{"formula": "cubic In3GaP4", "sg": "P-43m", "xc": "PBEsol+D3", "volume of the unit cell [Å³]": 189.1, "number of formula units Z": 1}